r2SCAN+rVV10 predicts that Mg2Ge(110) (Fm-3m) deposited on TiO2(110) (P4_2/mnm) has a work of separation W_sep of 1.72 J m-2, a shortest distance across the interface of 2.04 angstrom and an interface dipole potential step ΔV of -0.784 eV. r2SCAN+rVV10 predicts that NbRu(101) (P4/mmm) deposited on TaN(100) (Fm-3m) has a work of separation W_sep of 4.00 J m-2, a shortest distance across the interface of 2.17 angstrom and a work function difference (NbRu minus TaN) of 1.32 eV. r2SCAN+rVV10 gives YSi(001) (Cmcm) deposited on Sr2ZnN2(110) (I4/mmm) (remark: this method failed a lab check: work of separation) a work of separation W_sep of 1.23 J m-2. r2SCAN+rVV10 gives Si3Ge(112) (P-4m2) [diamond structure (110)] deposited on CaNb2O6(010) (Pbcn) a work of separation W_sep of 1.43 J m-2, a shortest distance across the interface of 1.69 angstrom and an interface dipole potential step ΔV of 1.24 eV. r2SCAN+rVV10 predicts that HgCdTe2(001) (P-4m2) [zincblende (100)] deposited on SrSe(100) (Fm-3m) has a work of separation W_sep of 0.50 J m-2, a shortest distance across the interface of 3.02 angstrom and an interface dipole potential step ΔV of 0.78 eV. r2SCAN+rVV10 predicts that YH2(111) (Fm-3m) deposited on Sb(0001) (R-3m) has a work of separation W_sep of 0.80 J m-2, a shortest distance across the interface of 3.04 angstrom and a work function difference (YH2 minus Sb) of -1.43 eV. r2SCAN+rVV10 gives MnSb(10-11) (P6_3/mmc) deposited on Ru(10-10) (P6_3/mmc) a work of separation W_sep of 3.34 J m-2, a shortest distance across the interface of 2.34 angstrom and a work function difference (MnSb minus Ru) of -1.30 eV. r2SCAN+rVV10 predicts that Ti3AlN(100) (Pm-3m) deposited on BaSnO3(100) (Pm-3m) (remark: this method failed a lab check: work of separation) has a work of separation W_sep of 3.22 J m-2. r2SCAN+rVV10 predicts that Ti2InN(0001) (P6_3/mmc) deposited on NbSb2(10-1) (C2/m) has a work of separation W_sep of 2.72 J m-2, a shortest distance across the interface of 2.55 angstrom and a work function difference (Ti2InN minus NbSb2) of 0.07 eV. r2SCAN+rVV10 gives Cs2GeF6(110) (Fm-3m) deposited on SrCl2(110) (Fm-3m) a work of separation W_sep of 0.297 J m-2, a shortest distance across the interface of 2.53 angstrom and an interface dipole potential step ΔV of -0.0719 eV. r2SCAN+rVV10 predicts that MgB7(001) (Imma) deposited on AlGaN2(010) (Pmc2_1) [wurtzite (10-10)] has a work of separation W_sep of 2.56 J m-2, a shortest distance across the interface of 1.46 angstrom and an interface dipole potential step ΔV of 0.130 eV. r2SCAN+rVV10 gives YB4(100) (P4/mbm) deposited on Sc2O2S(0001) (P6_3/mmc) (remark: this method failed a lab check: work of separation) a work of separation W_sep of 0.96 J m-2.